r²SCAN gives La<sub>5</sub>PdIn<sub>2</sub> [Pbam] a shortest La–Pd distance of 2.92 angstrom and a shortest La–In distance of 3.36 angstrom.
r2SCAN+rVV10 predicts that Sr<sub>5</sub>InSe<sub>6</sub> [C2/m] has a shortest In–Se distance of 3.04 angstrom and a shortest Sr–Se distance of 3.09 angstrom.
r²SCAN gives Cu<sub>6</sub>MgS<sub>6</sub> [R-3m] a minimum S–S interatomic distance of 2.10 angstrom, a shortest Cu–S distance of 2.17 angstrom and a shortest Mg–S distance of 2.65 angstrom.
r²SCAN predicts that Mg<sub>2</sub>Pd<sub>3</sub>Au<sub>3</sub> [Pmmm] has a shortest Mg–Pd distance of 2.76 angstrom, a shortest Pd–Au distance of 2.78 angstrom and a minimum Au–Au interatomic distance of 2.83 angstrom.
r²SCAN predicts that PdPt<sub>3</sub>Zn [P2<sub>1</sub>/m] has a shortest Pt–Zn distance of 2.63 angstrom and a shortest Pd–Pt distance of 2.74 angstrom.
r²SCAN gives Sc<sub>2</sub>Pt<sub>9</sub>Ga [P4/mmm] a shortest Pt–Ga distance of 2.76 angstrom, a minimum Pt–Pt interatomic distance of 2.76 angstrom and a shortest Sc–Pt distance of 2.80 angstrom.
r²SCAN predicts that PbBiInO<sub>6</sub> [P4<sub>2</sub>nm] has a shortest Bi–O distance of 2.11 angstrom, a shortest In–O distance of 2.15 angstrom and a shortest Pb–O distance of 2.16 angstrom.
r2SCAN+U gives CaMoSiO<sub>5</sub> [C2/c] a shortest Si–O distance of 1.64 angstrom, a shortest Mo–O distance of 1.92 angstrom and a shortest Ca–O distance of 2.29 angstrom.
r2SCAN+rVV10 gives BaNiSb<sub>2</sub> [Fmm2] a shortest Ni–Sb distance of 2.52 angstrom, a minimum Sb–Sb interatomic distance of 2.88 angstrom and a shortest Ba–Sb distance of 3.55 angstrom.
r2SCAN+U predicts that Cu<sub>2</sub>MnSbO<sub>4</sub> [P-3m1] has a shortest Cu–O distance of 1.79 angstrom, a shortest Mn–O distance of 2.13 angstrom and a shortest Sb–O distance of 2.29 angstrom.
r2SCAN+rVV10 gives BiSnBS<sub>4</sub> [P2<sub>1</sub>] a shortest B–S distance of 1.80 angstrom, a shortest Bi–S distance of 2.60 angstrom and a shortest Sn–S distance of 2.67 angstrom.
r2SCAN+rVV10 predicts that C<sub>16</sub>H<sub>13</sub>Cl<sub>2</sub>FN<sub>2</sub>OS [P-1] has a shortest C–S distance of 1.71 angstrom and a shortest C–Cl distance of 1.72 angstrom.
r²SCAN predicts that GdHg<sub>3</sub> [P6<sub>3</sub>/mmc] has a minimum Hg–Hg interatomic distance of 3.13 angstrom and a shortest Gd–Hg distance of 3.16 angstrom.
r²SCAN predicts that SrMg<sub>3</sub>GeN<sub>4</sub> [I4<sub>1</sub>/a] has a shortest Ge–N distance of 1.87 angstrom, a shortest Mg–N distance of 2.00 angstrom and a shortest Sr–N distance of 2.73 angstrom.
r²SCAN gives Cu10GaAl6 [P-31m] a shortest Cu–Al distance of 2.47 angstrom, a minimum Cu–Cu interatomic distance of 2.53 angstrom and a shortest Ga–Al distance of 2.70 angstrom.
r2SCAN+U gives MnSn(PO<sub>4</sub>)<sub>2</sub> [P2<sub>1</sub>/m] a shortest P–O distance of 1.49 angstrom, a shortest Sn–O distance of 2.00 angstrom and a shortest Mn–O distance of 2.06 angstrom.
r²SCAN predicts that Pt3AgB [Imm2] has a shortest Pt–B distance of 2.16 angstrom and a minimum Ag–Ag interatomic distance of 2.78 angstrom.
r²SCAN predicts that Ba<sub>3</sub>Er<sub>4</sub>O<sub>9</sub> [R32] has a shortest Er–O distance of 2.18 angstrom and a shortest Ba–O distance of 2.68 angstrom.
r²SCAN gives Cd4Be3Si3O12S [P-43n] a shortest Be–O distance of 1.63 angstrom, a shortest Si–O distance of 1.63 angstrom, a shortest Cd–O distance of 2.21 angstrom and a shortest Cd–S distance of 2.51 angstrom.
r2SCAN+rVV10 predicts that C15H9BrN2O3S [P-1] has a shortest C–H distance of 1.08 angstrom, a shortest C–O distance of 1.22 angstrom, a shortest O–N distance of 1.22 angstrom, a shortest C–N distance of 1.30 angstrom, a minimum C–C interatomic distance of 1.38 angstrom and a shortest C–S distance of 1.72 angstrom.
r2SCAN+U gives PbMnOsO<sub>6</sub> [P-31c] a shortest Mn–O distance of 1.90 angstrom, a shortest Os–O distance of 1.92 angstrom and a shortest Pb–O distance of 2.50 angstrom.
r²SCAN gives SrCa<sub>2</sub>GeN [P4/mmm] a shortest Ca–N distance of 2.40 angstrom, a shortest Sr–N distance of 2.59 angstrom and a shortest Sr–Ge distance of 3.39 angstrom.
r²SCAN gives Y<sub>12</sub>Fe<sub>5</sub>C<sub>15</sub> [P-62m] a minimum C–C interatomic distance of 1.34 angstrom, a shortest Fe–C distance of 1.77 angstrom and a shortest Y–C distance of 2.39 angstrom.
r²SCAN gives Ta<sub>3</sub>Nb<sub>2</sub>Au [P4/mmm] a shortest Ta–Nb distance of 2.81 angstrom and a shortest Ta–Au distance of 2.88 angstrom.